DFT results

When AuAg$_{14}$Te in Amm2 is calculated with r2SCAN meta-GGA, the maximum ρλ over the transport axes is 21.9 ×10⁻¹⁶ Ω m². When Zr2CoSn2 in C2/m is calculated with r2SCAN meta-GGA, the maximum ρλ over the transport axes is 59.0 ×10⁻¹⁶ Ω m².